When monoclinic Ca2NiP2 [C2/m, monoclinic] is calculated with DFT-r2SCAN, the Fermi-level density of states is 0.37 per eV per atom.

We ran DFT-r2SCAN on tetragonal ScPd2In4 [P4/mmm, tetragonal] and found that its G is 40 GPa and its Young's modulus E is 106 GPa.

We ran r2SCAN + SOC on Sr3GaN3 [P63/m] (remark: The undoped crystal's own electrons and holes change the coefficient by 10 μV/K or more up to 10¹⁹ per cm³ at 900 K, and the second set's often at heavier doping and lower temperature too. Those values, of which some even have their sign reversed, hang on the gap, and on giving electrons and holes the same relaxation time. r2SCAN usually makes a gap too narrow. HSE06 gives these bands a gap of 1.43 eV) and found that its intrinsic electrical conductivity in the a direction divided by the relaxation time at 600 K is 0.0023 ×10¹⁸ per Ω m s, its intrinsic electrical conductivity in the a direction divided by the relaxation time at 900 K is 0.074 ×10¹⁸ per Ω m s, its σc/τ (undoped, 600 K) is 0.0016 ×10¹⁸ per Ω m s and its σc/τ (undoped, 900 K) is 0.050 ×10¹⁸ per Ω m s.

When monoclinic Ca3Pa2MgP6 [C2/m, monoclinic] is calculated with DFT-r2SCAN, the electron effective mass along a direction 2° from [101] is 0.57 mₑ, the effective mass of electrons along the crystallographic b axis is 0.76 mₑ and the electron effective mass along a direction 2° from [10−1] is 1.6 mₑ.

When monoclinic AgAlSe2O8 [C2/m, monoclinic] (pressurized to 2 GPa) is calculated with HSE06+BSE, the EB of the lowest-lying direct exciton is 1.031 eV and the n_BSE(589 nm) is 1.825.

We ran DFT-r2SCAN on monoclinic AgRuF5 [C2/c, monoclinic] and found that its zz component of the Ag electric-field-gradient tensor in its principal axis system is -3.57 ×10²¹ V/m², its Ag quadrupolar asymmetry parameter ηQ is 0.09, its zz component of the Ru electric-field-gradient tensor in its principal axis system is -14.7 ×10²¹ V/m², its Ru quadrupolar asymmetry parameter ηQ is 0.99, its magnitude of e²qQ/h at the Ru site is 164 MHz and its frequency of the uppermost Ru NQR line is 43.3 MHz.

We ran DFT-HSE06 on γ-magnesium hydride and found that its calculated bandgap energy is 4.7 eV.

We ran r2SCAN+rVV10 on rhombohedral Mg2P2Se6 [R-3, rhombohedral] and found that its percent a-axis strain at 1% volumetric strain is 0.15 and its percentage lattice strain Δc/c at 1% volume dilatation is 0.71.